Calculated properties

r²SCAN+DMFT at 600 K with a fixed double counting gives Co3Pt (Pmmn) a magnetic-ion PDOS normalized to the total DOS at the poorer DMFT gap edge (0 when the gap is absent or determined by a wide band) of 0.00 %.
r²SCAN+DMFT at 600 K with a fixed double counting predicts that LaCrCoSi2 (P4/nmm) (double counting: fixed, bands: r2scan, kelvin: 600) has a magnetic-ion PDOS normalized to the total DOS at the poorer DMFT gap edge (0 when the gap is absent or determined by a wide band) of 0.00 %.
r²SCAN+DMFT at 600 K with a fixed double counting predicts that AcNi2Ge (R-3m) has a magnetic-ion PDOS normalized to the total DOS at the poorer DMFT gap edge (0 when the gap is absent or determined by a wide band) of 0.00 %.
PBEsol+DMFT at 600 K with a fixed double counting gives Cr2IrO6 (P42/mnm) (double counting: fixed, bands: pbesol, kelvin: 600) a magnetic-ion PDOS normalized to the total DOS at the poorer DMFT gap edge (0 when the gap is absent or determined by a wide band) of 0.00 %.
PBEsol+DMFT at 600 K with a fixed double counting gives Sr4Ti3VN8 (P4mm) (double counting: fixed, bands: pbesol, kelvin: 600) a magnetic-ion PDOS normalized to the total DOS at the poorer DMFT gap edge (0 when the gap is absent or determined by a wide band) of 0.00 %.
r²SCAN+DMFT at 600 K with a fixed double counting predicts that Ni7Ge (Fm-3m) has a magnetic-ion PDOS normalized to the total DOS at the poorer DMFT gap edge (0 when the gap is absent or determined by a wide band) of 0.00 %.
r²SCAN+DMFT at 600 K with a fixed double counting gives tau-manganese aluminum (double counting: fixed, bands: r2scan, kelvin: 600) a magnetic-ion PDOS normalized to the total DOS at the poorer DMFT gap edge (0 when the gap is absent or determined by a wide band) of 0.00 % and a site-averaged persistent magnetic moment μ_Mn in DMFT of 2.36 μ_B.
PBEsol+DMFT at 600 K with a fixed double counting predicts that Mn3Ge7 (Im-3m) (double counting: fixed, bands: pbesol, kelvin: 600) has a magnetic-ion PDOS normalized to the total DOS at the poorer DMFT gap edge (0 when the gap is absent or determined by a wide band) of 0.00 %.
PBEsol+DMFT at 600 K with a fixed double counting gives Cr2Zn (P-3m1) (double counting: fixed, kelvin: 600) a magnetic-ion PDOS normalized to the total DOS at the poorer DMFT gap edge (0 when the gap is absent or determined by a wide band) of 0.00 %.
PBEsol+DMFT at 600 K with a fixed double counting predicts that Mn3Fe (Immm) (double counting: fixed, bands: pbesol, kelvin: 600) has a magnetic-ion PDOS normalized to the total DOS at the poorer DMFT gap edge (0 when the gap is absent or determined by a wide band) of 0.00 %.
PBEsol+DMFT at 600 K with U = 7.5 eV gives VO2 (vanadium dioxide) (P42/m) (u: 7.5, double counting: following, kelvin: 600) a magnetic-ion PDOS normalized to the total DOS at the poorer DMFT gap edge (0 when the gap is absent or determined by a wide band) of 87 %.
PBEsol+DMFT at 600 K gives Zn3V2N5 (Cmc21) (double counting: following, bands: pbesol, kelvin: 600) a magnetic-ion PDOS normalized to the total DOS at the poorer DMFT gap edge (0 when the gap is absent or determined by a wide band) of 0.00 %.
PBEsol+DMFT at 600 K with a fixed double counting predicts that Lu5ZrMnCo9Si2 (P3m1) (double counting: fixed, bands: pbesol, kelvin: 600) has a magnetic-ion PDOS normalized to the total DOS at the poorer DMFT gap edge (0 when the gap is absent or determined by a wide band) of 0.00 %.
PBEsol+DMFT at 600 K predicts that TlVO3 (thallium metavanadate) (Pm-3m) (double counting: following, bands: pbesol, kelvin: 600) has a magnetic-ion PDOS normalized to the total DOS at the poorer DMFT gap edge (0 when the gap is absent or determined by a wide band) of 0.00 %.
PBEsol+DMFT at 600 K with a fixed double counting predicts that V2GeN (P63/mmc) (double counting: fixed, bands: pbesol, kelvin: 600) has a magnetic-ion PDOS normalized to the total DOS at the poorer DMFT gap edge (0 when the gap is absent or determined by a wide band) of 0.00 %.
r²SCAN+DMFT at 600 K gives Li3MnN2 (Ibam) (double counting: following, bands: r2scan, kelvin: 600) a magnetic-ion PDOS normalized to the total DOS at the poorer DMFT gap edge (0 when the gap is absent or determined by a wide band) of 0.00 %.
PBEsol+DMFT at 300 K gives CrGeO4 (I41md) (double counting: following, kelvin: 300) a magnetic-ion PDOS normalized to the total DOS at the poorer DMFT gap edge (0 when the gap is absent or determined by a wide band) of 0.00 %.
PBEsol+DMFT at 600 K with a fixed double counting gives LaMn2P4 (I4/mmm) (double counting: fixed, bands: pbesol, kelvin: 600) a magnetic-ion PDOS normalized to the total DOS at the poorer DMFT gap edge (0 when the gap is absent or determined by a wide band) of 0.00 %.
PBEsol+DMFT at 600 K with no U on the anions and a fixed double counting predicts that NbCr4C2N (R-3m) (double counting: fixed, bands: pbesol, kelvin: 600) has a magnetic-ion PDOS normalized to the total DOS at the poorer DMFT gap edge (0 when the gap is absent or determined by a wide band) of 0.00 %.
r²SCAN+DMFT at 600 K with a fixed double counting predicts that Mn2Ni3Ga (C2/m) (double counting: fixed, bands: r2scan, kelvin: 600) has a magnetic-ion PDOS normalized to the total DOS at the poorer DMFT gap edge (0 when the gap is absent or determined by a wide band) of 0.00 % and a site-averaged persistent magnetic moment μ_Mn in DMFT of 3.50 μ_B.
PBEsol+DMFT at 600 K with a fixed double counting gives Ti3Pd8Zn2Sn3 (Pm-3m) a magnetic-ion PDOS normalized to the total DOS at the poorer DMFT gap edge (0 when the gap is absent or determined by a wide band) of 0.00 %.
PBEsol+DMFT at 600 K predicts that Ti7CrAl4N4 (P63mc) (double counting: following, bands: pbesol, kelvin: 600) has a magnetic-ion PDOS normalized to the total DOS at the poorer DMFT gap edge (0 when the gap is absent or determined by a wide band) of 0.00 %.
PBEsol+DMFT at 600 K with a fixed double counting gives Fe4Ti2O9 (Cc) (double counting: fixed, bands: pbesol, kelvin: 600) a magnetic-ion PDOS normalized to the total DOS at the poorer DMFT gap edge (0 when the gap is absent or determined by a wide band) of 0.00 %.
r²SCAN+DMFT at 600 K gives LiNi2O4 (Fd-3m) (double counting: following, bands: r2scan, kelvin: 600) a magnetic-ion PDOS normalized to the total DOS at the poorer DMFT gap edge (0 when the gap is absent or determined by a wide band) of 0.00 %.
PBEsol+DMFT at 600 K with a fixed double counting gives Fe5B2 (C2/c) (double counting: fixed, bands: pbesol, kelvin: 600) a magnetic-ion PDOS normalized to the total DOS at the poorer DMFT gap edge (0 when the gap is absent or determined by a wide band) of 0.00 %.
r²SCAN+DMFT at 600 K with a fixed double counting gives NiRhP (P4/nmm) a magnetic-ion PDOS normalized to the total DOS at the poorer DMFT gap edge (0 when the gap is absent or determined by a wide band) of 0.00 %.
r²SCAN+DMFT at 600 K with a fixed double counting predicts that FeCo3Ni3B3 (P63mc) (double counting: fixed, bands: r2scan, kelvin: 600) has a magnetic-ion PDOS normalized to the total DOS at the poorer DMFT gap edge (0 when the gap is absent or determined by a wide band) of 0.00 %.
r²SCAN+DMFT at 600 K with a fixed double counting predicts that Cr3Fe3Si2P (P-62m) (double counting: fixed, bands: r2scan, kelvin: 600) has a magnetic-ion PDOS normalized to the total DOS at the poorer DMFT gap edge (0 when the gap is absent or determined by a wide band) of 0.00 %.
r²SCAN+DMFT at 600 K with a fixed double counting predicts that LiFe6Ge4 (R-3m) has a magnetic-ion PDOS normalized to the total DOS at the poorer DMFT gap edge (0 when the gap is absent or determined by a wide band) of 0.00 % and a site-averaged persistent magnetic moment μ_Fe in DMFT of 1.40 μ_B.
PBEsol+DMFT at 600 K with a fixed double counting gives Ti4CrMnInAl (Pmm2) (double counting: fixed, bands: pbesol, kelvin: 600) a magnetic-ion PDOS normalized to the total DOS at the poorer DMFT gap edge (0 when the gap is absent or determined by a wide band) of 0.00 %.
PBEsol+DMFT at 600 K with U = 9.4 eV gives α-iron orthosilicate (u: 9.4, double counting: following, bands: pbesol, kelvin: 600) a magnetic-ion PDOS normalized to the total DOS at the poorer DMFT gap edge (0 when the gap is absent or determined by a wide band) of 0.00 %.
PBEsol+DMFT at 600 K with a fixed double counting gives Li2V3AlC28S8 (R-3) (double counting: fixed, bands: pbesol, kelvin: 600) a magnetic-ion PDOS normalized to the total DOS at the poorer DMFT gap edge (0 when the gap is absent or determined by a wide band) of 0.00 %.